First-principles data

DFT (r2SCAN) gives Nb5VIr2 (P-4m2) an energy of formation of -0.47 eV/atom.

PET-OMat-S (machine-learned potential) predicts that HP3-SiS2 has an energy of formation of -0.64 eV/atom. Experimentally, SiS2 (Ibam) has a formation enthalpy of -250.6 kJ/mol (298 K).

r2SCAN+rVV10 gives C26H24CoN10O4S4 (P-1, triclinic) a Curie Weiss temperature of -0.11 K.

r2SCAN+rVV10 gives TiSbTe4 (C2/m, monoclinic) a net moment of 0.00 μB/atom.

HSE06 + spin-orbit coupling gives a Ge0.59375Si0.40625/Si heterostructure on a (001) Si substrate an electron barrier from the first layer into the second of -0.210 eV, a hole barrier from the first layer into the second of 0.619 eV, a calculated first layer's gap of 0.713 eV and a calculated second layer's gap of 1.123 eV.

r2SCAN+D3(BJ) predicts that a 2D sheet of AgGaP2Se6 (P-31c, trigonal) (2L) has a cleavage energy of 0.31 J/m2.

PBE0 predicts that interstitial H next to interstitial O in hexagonal La2O3 (P-3m1) has a transition level above valence band (+1/-1) of 2.23 eV.

DFT (r2SCAN) gives the sodium neodymium selenide Na3Nd5Se8 (R-3m, rhombohedral) (remark: 4f moments left out) a net moment of 0.00 μB/atom.

hybrid DFT (HSE06) gives CaAg2S2 (I4/mmm) a calculated band gap of 1.37 eV.

r2SCAN+rVV10 gives a HfSe2(0001) (P-3m1)/MoO3(100) (Pnma) junction a work of separation of 0.179 J/m², a shortest distance across of 3.06 Å and an interface dipole of -0.716 eV.

AMSET without the carriers' screening of phonons (r2SCAN's bands fitted to HSE06's, with spin-orbit coupling) gives antiperovskite Sr3SbN a mobility of holes at 600 K by AMSET of 24 cm²/(V s), a peak power factor with holes at 600 K by AMSET of 4.5 μW/(cm K²), a Seebeck coefficient with 10¹⁹ holes per cm³ at 600 K by AMSET of 281 μV/K, a peak figure of merit with holes at 600 K for an assumed lattice of 0.21, a mobility of holes at 600 K by AMSET along the second-best axis of 24 cm²/(V s) and a rate at which polar phonons scatter holes in the pure crystal at 600 K of 185.3 per ps.

r2SCAN+rVV10 predicts that BH3Se (Pmc21, orthorhombic) has an energy above hull of 0.0 meV/atom, a cohesive energy of 3.30 eV/atom and a density of 2.58 g/cm³.